r2SCAN run on Ni5Pt4Cu (C2/m, monoclinic) finished: enthalpy of formation = -0.11 eV atom⁻¹
SCAN+rVV10 run on Y3AgZn3Si2 (P-62m, hexagonal) (remark: doubtful: it includes the strain energy of another functional's geometry) finished: enthalpy of formation = -0.65 eV atom⁻¹
r²SCAN+D4 run on Ag2O3 (Fdd2, orthorhombic) (remark: doubtful: it includes the strain energy of another functional's geometry) finished: enthalpy of formation = -0.08 eV atom⁻¹; vs lab value: formation enthalpy = 33.9 kJ/mol (298 K)
r²SCAN+rVV10 run on CaTeO3 (Pca21, orthorhombic) finished: enthalpy of formation = -2.13 eV atom⁻¹; vs lab value: CaTeO3 (phase not stated): formation enthalpy = -1123 kJ/mol
r2SCAN run on NaTl3Zn2F8 (P-3m1, trigonal) finished: enthalpy of formation = -2.31 eV atom⁻¹
PBEsol run on Sr4TaNbO9 (P3c1, trigonal) finished: enthalpy of formation = -3.03 eV atom⁻¹
PET-MAD-S 1.6 (machine-learned potential) run on Mg3Hg3Se2S4 (Cm) finished: enthalpy of formation = -0.90 eV atom⁻¹
r2SCAN run on alpha-quartz GeO2 finished: enthalpy of formation = -1.74 eV atom⁻¹; vs lab value: formation enthalpy = -555 kJ/mol (β, trigonal)
PET-MAD-S 1.6 (machine-learned potential) run on FrNa2Ag3Sb2 (R-3m, rhombohedral) finished: enthalpy of formation = -0.34 eV atom⁻¹
r²SCAN+rVV10 run on La4PtPSe2 (P2/m) finished: enthalpy of formation = -1.88 eV atom⁻¹
r²SCAN+U run on MnPtIrO6 (P-31c, trigonal) finished: enthalpy of formation = -1.07 eV atom⁻¹
r2SCAN run on K3ZnF6 (P-1, triclinic) finished: enthalpy of formation = -2.60 eV atom⁻¹
r²SCAN+rVV10 run on Ba2SrIn2As4 (C2/m) finished: enthalpy of formation = -1.06 eV atom⁻¹
r²SCAN+rVV10 run on USCl3 (Imma, orthorhombic) finished: enthalpy of formation = -1.79 eV atom⁻¹
r2SCAN run on LaMn2Ge2 (I4/mmm) finished: enthalpy of formation = -0.65 eV atom⁻¹
r²SCAN+rVV10 run on C17H16O3 (Pc) finished: enthalpy of formation = -0.17 eV atom⁻¹
rVV10 run on Ge6SSeTe4 (P3m1) finished: enthalpy of formation = -0.18 eV atom⁻¹
r²SCAN+rVV10 run on Hg3ZnSe4 (I-42m, tetragonal) finished: enthalpy of formation = -0.37 eV atom⁻¹
rMS-RPBEl run on Pd2Ga3 (P-3m1, trigonal) finished: enthalpy of formation = -0.59 eV atom⁻¹
PBEsol+D3(BJ) run on AuAlS2 (P42/m) finished: enthalpy of formation = -0.63 eV atom⁻¹
LDA run on Nb2Te (P4/nmm, tetragonal) (remark: doubtful: it includes the strain energy of another functional's geometry) finished: enthalpy of formation = -0.29 eV atom⁻¹
r²SCAN+rVV10 run on scheelite-type CaMoO4 finished: enthalpy of formation = -2.79 eV atom⁻¹; vs lab value: formation enthalpy = -369.5 kcal/mol (298 K)
r2SCAN run on Ga2HfF6 (P42/mnm, tetragonal) finished: enthalpy of formation = -2.93 eV atom⁻¹
HSE06 run on SrHgIn2Ge (I4mm, tetragonal) finished: enthalpy of formation = -0.33 eV atom⁻¹
r2SCAN run on PaRh3H (Pm-3m, cubic) finished: enthalpy of formation = -0.76 eV atom⁻¹
PBEsol run on Au2Cu2SnBi (Cmcm, orthorhombic) finished: enthalpy of formation = -0.05 eV atom⁻¹
WC run on Y3Rh2AuIn3 (P-62m, hexagonal) (remark: doubtful: it includes the strain energy of another functional's geometry) finished: enthalpy of formation = -0.78 eV atom⁻¹
SevenNet-0 (machine-learned potential) run on In3AlP3As (Amm2, orthorhombic) finished: enthalpy of formation = -0.31 eV atom⁻¹
MS2 run on As2NbTe3 (P-3m1, trigonal) (remark: doubtful: it includes the strain energy of another functional's geometry) finished: enthalpy of formation = 0.13 eV atom⁻¹
r²SCAN+rVV10 run on RbScGeBr6 (P312, trigonal) finished: enthalpy of formation = -1.50 eV atom⁻¹
LDA+SOC run on Ge3Sb2Se2Te4 (R3m, rhombohedral) (remark: doubtful: it includes the strain energy of another functional's geometry) finished: enthalpy of formation = -0.09 eV atom⁻¹
HSEsol run on NaSrSnNbO6 (F-43m, cubic) finished: enthalpy of formation = -2.50 eV atom⁻¹